[DFT (r2SCAN)] LaNpN₂Te (Cmcm): saturation magnetisation μ_0M_s = 0.22 T
[r2SCAN+rVV10] Ga2CrTe4 (P-3m1): saturation magnetisation μ_0M_s = 0.21 T, electron spin polarisation at εF = 61 %
[DFT (r2SCAN)] CoNiGa₃ (P2/m): saturation magnetisation μ_0M_s = 0.037 T, electron spin polarisation at εF = 17 %
[DFT (r2SCAN)] LiCePa2Se4 (P2/m): saturation magnetisation μ_0M_s = 0.16 T, electron spin polarisation at εF = 7 %
[r2SCAN+rVV10] CsZnNpTe₃ (Cmcm): saturation magnetisation μ_0M_s = 0.21 T
[r2SCAN+U] CrNpF₆ (R-3): saturation magnetisation μ_0M_s = 0.68 T
[DFT (r2SCAN)] Ti₃Pt₂In₃ (P-62m): saturation magnetisation μ_0M_s = 0.042 T, electron spin polarisation at εF = 15 %
[DFT (r2SCAN)] MoCoNi₄ (C2/m): saturation magnetisation μ_0M_s = 0.55 T, electron spin polarisation at εF = -49 %
[DFT (r2SCAN)] Fe₂PdPt₈ (C2/m): saturation magnetisation μ_0M_s = 0.68 T, electron spin polarisation at εF = -21 %
[r2SCAN+rVV10] RbZnPuSe₃ (Cmcm): saturation magnetisation μ_0M_s = 0.33 T
[DFT (r2SCAN)] YRhNpO₆ (P-31c): saturation magnetisation μ_0M_s = 0.098 T
[r2SCAN+U] SrCr₂PaO₈ (I-4m2): saturation magnetisation μ_0M_s = 0.070 T
[DFT (r2SCAN)] Ba₂Rh₃ (Fdd2): saturation magnetisation μ_0M_s = 0.041 T, electron spin polarisation at εF = -20 %
[r2SCAN+U] KVHBP₂O₉ (P-1): saturation magnetisation μ_0M_s = 0.14 T
[r2SCAN+rVV10] EuLuAuTe3 (P21/m): saturation magnetisation μ_0M_s = 0.47 T, electron spin polarisation at εF = 84 %
[r2SCAN+U+rVV10] Cs₂RbMnCl₆ (I4/mmm): saturation magnetisation μ_0M_s = 0.15 T